Simulation summary

According to DFT (r2SCAN), tetragonal La2Ni4BiSb3 (#115) has an energy above hull of 21 meV/atom, a cohesive energy of 4.31 eV/atom, a states at Fermi level of 0.46 per eV per atom, an unenhanced Sommerfeld coefficient of 10.8 mJ/(mol K²), a density of 8.72 g/cm³ and a formation energy with spin-orbit coupling of -0.654 eV/atom.
According to DFT (r2SCAN), orthorhombic Ca2SnO4 (#74) has an isochoric heat capacity (50 K) of 16.1 J/(mol K), an isochoric heat capacity (100 K) of 52.5 J/(mol K), an isochoric heat capacity (200 K) of 110.6 J/(mol K), an isochoric heat capacity (298 K) of 138.6 J/(mol K), an isochoric heat capacity (600 K) of 164.5 J/(mol K) and an isochoric heat capacity (1000 K) of 170.8 J/(mol K).
According to PBEsol+DMFT, the (11-20) surface of hexagonal ordered CrW0.5Mo0.5N2 (#187) (d_slab = 5.6 Å) has an electronic heat capacity coefficient γ of 21.004 mJ/(mol K²).
At the PBEsol+DMFT level, Ru4C2SSe (P-6m2) shows an electronic heat capacity coefficient γ of 15.448 mJ/(mol K²).
At the PET-MAD, harmonic, on a structure that the potential relaxed and DFT didn't level, orthorhombic Ti2GeO5 (#74) shows a ratio of the lowest phonon gap's upper edge to its lower (1 if there is no gap) by a learned potential of 1, a zero-point energy by a learned potential of 68.6 meV per atom and a vibrational entropy at 298 K by a learned potential of 145.6 J/(mol K).
According to DFT (r2SCAN), trigonal Na2PtTeO6 (#163) has a vibrational entropy (50 K) of 12 J/(mol K), a vibrational entropy (100 K) of 45 J/(mol K), a vibrational entropy (200 K) of 121 J/(mol K), a vibrational entropy (298 K) of 188 J/(mol K), a vibrational entropy (600 K) of 336 J/(mol K) and a vibrational entropy (1000 K) of 457 J/(mol K).
According to DFT (r2SCAN), Sr5Sn3 (I4/mcm) has a vibrational entropy (50 K) of 71.2 J/(mol K), a vibrational entropy (100 K) of 174.4 J/(mol K), a vibrational entropy (200 K) of 301.6 J/(mol K), a vibrational entropy (298 K) of 379.2 J/(mol K), a vibrational entropy (600 K) of 517.6 J/(mol K) and a vibrational entropy (1000 K) of 619.2 J/(mol K).
At the DFT (r2SCAN) level, Ca4Mg3 (R-3) shows an energy above hull of 35 meV/atom, a cohesive energy of 1.97 eV/atom, a states at Fermi level of 0.92 per eV per atom, an unenhanced Sommerfeld coefficient of 15.12 mJ/(mol K²) and a density of 1.68 g/cm³.
At the DFT (r2SCAN) level, Rb3CuO2 (P21/c) shows a vibrational entropy (50 K) of 41.4 J/(mol K), a vibrational entropy (100 K) of 100.8 J/(mol K), a vibrational entropy (200 K) of 181.8 J/(mol K), a vibrational entropy (298 K) of 235.2 J/(mol K), a vibrational entropy (600 K) of 334.8 J/(mol K) and a vibrational entropy (1000 K) of 409.8 J/(mol K).
At the PBEsol+DMFT level, SmRh3B (Pm-3m) shows an electronic heat capacity coefficient γ of 11.125 mJ/(mol K²).
According to DFT (r2SCAN), Cu5GeP (P4/mmm) has an energy above hull of 34 meV/atom, a cohesive energy of 3.84 eV/atom, a states at Fermi level of 0.26 per eV per atom, an unenhanced Sommerfeld coefficient of 4.27 mJ/(mol K²) and a density of 7.77 g/cm³.
At the DFT (r2SCAN) level, tetragonal ScMnPt2 (#123) shows an energy above hull of 0.0 meV/atom, a cohesive energy of 5.70 eV/atom, a states at Fermi level of 0.30 per eV per atom, an unenhanced Sommerfeld coefficient of 2.80 mJ/(mol K²), a density of 12.77 g/cm³ and a formation energy with spin-orbit coupling of -1.026 eV/atom.
According to DFT (r2SCAN), cubic ZnGaSn (#216) has an energy above hull of 118 meV/atom, a cohesive energy of 2.41 eV/atom, a states at Fermi level of 0.36 per eV per atom, an unenhanced Sommerfeld coefficient of 2.58 mJ/(mol K²), a density of 6.55 g/cm³ and a formation energy with spin-orbit coupling of 0.120 eV/atom.
At the PBEsol+DMFT level, hexagonal Cr3N (#182) (biaxial ε∥ = -4.5%, (0001) plane) shows an electronic heat capacity coefficient γ of 10.348 mJ/(mol K²).
At the PBEsol+DMFT level, trigonal Ta2MoSe4Te2 (#156) (under uniaxial strain of -3.6% in the [11-20] direction, other dimensions fixed) shows an electronic heat capacity coefficient γ of 15.210 mJ/(mol K²).
According to DFT (r2SCAN), hexagonal Ca3Ni8In4 (#186) has an energy above hull of 6 meV/atom, a cohesive energy of 3.81 eV/atom, a states at Fermi level of 0.66 per eV per atom, an unenhanced Sommerfeld coefficient of 23.1 mJ/(mol K²) and a density of 6.78 g/cm³.
According to PBEsol+DMFT, cubic Nb4GaTe8 (#216) has an electronic heat capacity coefficient γ of 27.98 mJ/(mol K²).
At the DFT (r2SCAN) level, orthorhombic HoNiC2 (#38) shows a vibrational entropy (50 K) of 6.0 J/(mol K), a vibrational entropy (100 K) of 23.6 J/(mol K), a vibrational entropy (200 K) of 57.2 J/(mol K), a vibrational entropy (298 K) of 84.8 J/(mol K), a vibrational entropy (600 K) of 142.8 J/(mol K) and a vibrational entropy (1000 K) of 190.4 J/(mol K).
According to r2SCAN+rVV10, amorphous As20Ge20Se33Te27 (remark: a learned potential made the glass) has a vibrational entropy at 300 K of 5.12 k_B per atom and a zero-point energy of 25.1 meV/atom.
At the DFT (r2SCAN) level, rhombohedral Al6C3N2 (#166) shows an isochoric heat capacity (50 K) of 6 J/(mol K), an isochoric heat capacity (100 K) of 42 J/(mol K), an isochoric heat capacity (200 K) of 123 J/(mol K), an isochoric heat capacity (298 K) of 177 J/(mol K), an isochoric heat capacity (600 K) of 242 J/(mol K) and an isochoric heat capacity (1000 K) of 262 J/(mol K).
According to DFT (r2SCAN), HfTiInAl (P4mm) has an energy above hull of 38 meV/atom, a cohesive energy of 4.59 eV/atom, a states at Fermi level of 0.71 per eV per atom, an unenhanced Sommerfeld coefficient of 6.64 mJ/(mol K²), a density of 8.15 g/cm³ and a formation energy with spin-orbit coupling of -0.337 eV/atom.
According to PET-OMAD-S (machine-learned potential), tetragonal VGe2 (#139) has an entropy at 298.15 K of 87.78 J/(mol K).
At the DFT (r2SCAN) level, orthorhombic VCo2B4 (#71) shows an energy above hull of 0.0 meV/atom, a cohesive energy of 6.07 eV/atom, a states at Fermi level of 0.30 per eV per atom, an unenhanced Sommerfeld coefficient of 4.97 mJ/(mol K²) and a density of 6.55 g/cm³.
At the DFT (r2SCAN) level, tetragonal ordered Mg0.5Zn0.5Ag (#123) shows an energy above hull of 21 meV/atom, a cohesive energy of 2.35 eV/atom, a states at Fermi level of 0.26 per eV per atom, an unenhanced Sommerfeld coefficient of 1.20 mJ/(mol K²) and a density of 7.61 g/cm³.
At the PBEsol+DMFT level, tetragonal Ti2FeIr2CuGa2 (#115) (-1.5% biaxial (001) strain at constant perpendicular cell length) shows an electronic heat capacity coefficient γ of 18.704 mJ/(mol K²).
At the DFT (r2SCAN) level, BaPd4Ge4 (I4/m) shows an energy above hull of 85 meV/atom, a cohesive energy of 4.27 eV/atom, a states at Fermi level of 0.31 per eV per atom, an unenhanced Sommerfeld coefficient of 6.48 mJ/(mol K²) and a density of 7.87 g/cm³.
According to r2SCAN+rVV10, hexagonal La5Bi3Br (#193) has an energy above hull of 0.0 meV/atom, a cohesive energy of 4.67 eV/atom, a states at Fermi level of 0.54 per eV per atom, an unenhanced Sommerfeld coefficient of 11.34 mJ/(mol K²), a density of 8.25 g/cm³ and a formation energy with spin-orbit coupling of -1.286 eV/atom.
According to DFT (r2SCAN), trigonal Ni2InSe3 (#164) has an energy above hull of 56 meV/atom, a cohesive energy of 3.62 eV/atom, a states at Fermi level of 0.31 per eV per atom, an unenhanced Sommerfeld coefficient of 4.38 mJ/(mol K²) and a density of 6.82 g/cm³.
At the DFT (r2SCAN) level, monoclinic Sc4Mn2Cu3C3 (#15) shows an energy above hull of 125 meV/atom, a cohesive energy of 5.05 eV/atom, a states at Fermi level of 0.39 per eV per atom, an unenhanced Sommerfeld coefficient of 10.9 mJ/(mol K²) and a density of 5.10 g/cm³.
At the r2SCAN+rVV10 level, tetragonal Rb4RhSCl12 (#123) shows an energy above hull of 1 meV/atom, a cohesive energy of 2.96 eV/atom, a states at Fermi level of 0.24 per eV per atom, an unenhanced Sommerfeld coefficient of 10.4 mJ/(mol K²) and a density of 3.20 g/cm³.
At the PBEsol+DMFT level, ZrTiTaVN2 (Pmm2) (1 + 1 superlattice) shows an electronic heat capacity coefficient γ of 9.528 mJ/(mol K²).
At the r2SCAN+rVV10 level, orthorhombic BaTeS3 (#62) shows an isochoric heat capacity (50 K) of 49.0 J/(mol K), an isochoric heat capacity (100 K) of 83.0 J/(mol K), an isochoric heat capacity (200 K) of 108.5 J/(mol K), an isochoric heat capacity (298 K) of 116.5 J/(mol K), an isochoric heat capacity (600 K) of 122.5 J/(mol K) and an isochoric heat capacity (1000 K) of 124.0 J/(mol K).